Calculated properties

Mg (R-3m) | EAM (force field) | unit cell volume (hexagonal axes, 9 atoms) 204.7 Å³